[DFT-r2SCAN] MgNi2Ga in P4/mmm: PDOS(E_F) of nickel 3d orbitals per eV per atom of Ni = 0.67, PDOS(E_F) of gallium 4s orbitals per eV per atom of Ga = 0.056, PDOS(E_F) of gallium 4p orbitals per eV per atom of Ga = 0.29
[DFT-r2SCAN] TiPt₇ in No. 139: PDOS(E_F) of titanium 3d orbitals per eV per atom of Ti = 0.31, PDOS(E_F) of platinum 5d orbitals per eV per atom of Pt = 0.88
[DFT-r2SCAN] La₆NiRu₂ in No. 12: PDOS(E_F) of lanthanum 5d orbitals per eV per atom of La = 0.91, PDOS(E_F) of lanthanum 4f orbitals per eV per atom of La = 0.071, PDOS(E_F) of nickel 3d orbitals per eV per atom of Ni = 0.10, PDOS(E_F) of ruthenium 4d orbitals per eV per atom of Ru = 0.18
[DFT-r2SCAN] Ag2AlCr2S6 in C2/m: PDOS(E_F) of silver 4d orbitals per eV per atom of Ag = 0.006, PDOS(E_F) of aluminum 3p orbitals per eV per atom of Al = 0.006, PDOS(E_F) of chromium 3d orbitals per eV per atom of Cr = 0.17, PDOS(E_F) of sulfur 3p orbitals per eV per atom of S = 0.075
[DFT-r2SCAN] Mg₃Pd₇P₂ in No. 65: PDOS(E_F) of palladium 4d orbitals per eV per atom of Pd = 0.23, PDOS(E_F) of phosphorus 3p orbitals per eV per atom of P = 0.56
[r²SCAN+rVV10] Ba₂Sr₅Bi₃O₂ in No. 139: PDOS(E_F) of barium 5d orbitals per eV per atom of Ba = 1.26, PDOS(E_F) of strontium 4d orbitals per eV per atom of Sr = 0.22, PDOS(E_F) of bismuth 6s orbitals per eV per atom of Bi = 0.013, PDOS(E_F) of bismuth 6p orbitals per eV per atom of Bi = 0.047, PDOS(E_F) of oxygen 2p orbitals per eV per atom of O = 0.010
[r²SCAN+rVV10] sulphotsumoite (Bi₃Te₂S): PDOS(E_F) of bismuth 6s orbitals per eV per atom of Bi = 0.004, PDOS(E_F) of bismuth 6p orbitals per eV per atom of Bi = 0.047, PDOS(E_F) of tellurium 5s orbitals per eV per atom of Te = 0.006, PDOS(E_F) of tellurium 5p orbitals per eV per atom of Te = 0.011, PDOS(E_F) of sulfur 3p orbitals per eV per atom of S = 0.005
[DFT-r2SCAN] Co2N in Pnnm: PDOS(E_F) of cobalt 3d orbitals per eV per atom of Co = 0.39, PDOS(E_F) of nitrogen 2p orbitals per eV per atom of N = 0.081
[DFT-r2SCAN] AgAu₂Sn₆ in No. 12: PDOS(E_F) of silver 4d orbitals per eV per atom of Ag = 0.030, PDOS(E_F) of gold 5d orbitals per eV per atom of Au = 0.075, PDOS(E_F) of tin 5s orbitals per eV per atom of Sn = 0.056, PDOS(E_F) of tin 5p orbitals per eV per atom of Sn = 0.31
[DFT-r2SCAN] V2W5Cr in Pbam: PDOS(E_F) of vanadium 3d orbitals per eV per atom of V = 0.38, PDOS(E_F) of tungsten 5d orbitals per eV per atom of W = 0.23, PDOS(E_F) of chromium 3d orbitals per eV per atom of Cr = 0.42
[DFT-r2SCAN] Ag4ZnAl7 in P-3m1: PDOS(E_F) of silver 4d orbitals per eV per atom of Ag = 0.049, PDOS(E_F) of zinc 3d orbitals per eV per atom of Zn = 0.008, PDOS(E_F) of aluminum 3p orbitals per eV per atom of Al = 0.20
[DFT-r2SCAN] Pd13Sb2 in P-1: PDOS(E_F) of palladium 4d orbitals per eV per atom of Pd = 0.54, PDOS(E_F) of antimony 5s orbitals per eV per atom of Sb = 0.14, PDOS(E_F) of antimony 5p orbitals per eV per atom of Sb = 0.30
[DFT-r2SCAN] Y₂ScAl₂ in No. 127: PDOS(E_F) of yttrium 4d orbitals per eV per atom of Y = 0.91, PDOS(E_F) of scandium 3d orbitals per eV per atom of Sc = 0.98, PDOS(E_F) of aluminum 3p orbitals per eV per atom of Al = 0.42
[DFT-r2SCAN] Ti3Fe2Ru in P4/mmm: PDOS(E_F) of titanium 3d orbitals per eV per atom of Ti = 0.25, PDOS(E_F) of iron 3d orbitals per eV per atom of Fe = 0.44, PDOS(E_F) of ruthenium 4d orbitals per eV per atom of Ru = 0.11
[DFT-r2SCAN] Rh₃IrAl₄ in No. 47: PDOS(E_F) of rhodium 4d orbitals per eV per atom of Rh = 0.36, PDOS(E_F) of iridium 5d orbitals per eV per atom of Ir = 0.21, PDOS(E_F) of aluminum 3p orbitals per eV per atom of Al = 0.12
[DFT-r2SCAN] La₅RhZn₄ in No. 123: PDOS(E_F) of lanthanum 5d orbitals per eV per atom of La = 1.22, PDOS(E_F) of lanthanum 4f orbitals per eV per atom of La = 0.12, PDOS(E_F) of rhodium 4d orbitals per eV per atom of Rh = 0.33, PDOS(E_F) of zinc 3d orbitals per eV per atom of Zn = 0.019
[r²SCAN+rVV10] VOSe in No. 156: PDOS(E_F) of vanadium 3d orbitals per eV per atom of V = 1.38, PDOS(E_F) of oxygen 2p orbitals per eV per atom of O = 0.051, PDOS(E_F) of selenium 4p orbitals per eV per atom of Se = 0.39
[DFT-r2SCAN] ordered Sr₀.₇₅Ca₀.₂₅Sn₄ in No. 44: PDOS(E_F) of strontium 4d orbitals per eV per atom of Sr = 0.35, PDOS(E_F) of calcium 3d orbitals per eV per atom of Ca = 0.33, PDOS(E_F) of tin 5s orbitals per eV per atom of Sn = 0.087, PDOS(E_F) of tin 5p orbitals per eV per atom of Sn = 0.45
[DFT-r2SCAN] Mg₃Pt₁₂Al in No. 123: PDOS(E_F) of platinum 5d orbitals per eV per atom of Pt = 0.86, PDOS(E_F) of aluminum 3p orbitals per eV per atom of Al = 0.12
[DFT-r2SCAN] Ca₂Pd₃Bi₂ in No. 12: PDOS(E_F) of calcium 3d orbitals per eV per atom of Ca = 0.34, PDOS(E_F) of palladium 4d orbitals per eV per atom of Pd = 0.25, PDOS(E_F) of bismuth 6s orbitals per eV per atom of Bi = 0.031, PDOS(E_F) of bismuth 6p orbitals per eV per atom of Bi = 0.53
[DFT-r2SCAN] SrNi2Sn2 in Fddd: PDOS(E_F) of strontium 4d orbitals per eV per atom of Sr = 0.45, PDOS(E_F) of nickel 3d orbitals per eV per atom of Ni = 0.65, PDOS(E_F) of tin 5s orbitals per eV per atom of Sn = 0.051, PDOS(E_F) of tin 5p orbitals per eV per atom of Sn = 0.48
[DFT-r2SCAN] YIrSi₂ in No. 63: PDOS(E_F) of yttrium 4d orbitals per eV per atom of Y = 0.55, PDOS(E_F) of iridium 5d orbitals per eV per atom of Ir = 0.31, PDOS(E_F) of silicon 3p orbitals per eV per atom of Si = 0.25
[DFT-r2SCAN] YbCuSi in No. 194: PDOS(E_F) of ytterbium 5d orbitals per eV per atom of Yb = 0.33, PDOS(E_F) of ytterbium 4f orbitals per eV per atom of Yb = 3.62, PDOS(E_F) of copper 3d orbitals per eV per atom of Cu = 0.13, PDOS(E_F) of silicon 3p orbitals per eV per atom of Si = 0.52
[DFT-r2SCAN] MnRh4Ga3 in Pmmm: PDOS(E_F) of manganese 3d orbitals per eV per atom of Mn = 0.20, PDOS(E_F) of rhodium 4d orbitals per eV per atom of Rh = 0.23, PDOS(E_F) of gallium 4s orbitals per eV per atom of Ga = 0.011, PDOS(E_F) of gallium 4p orbitals per eV per atom of Ga = 0.089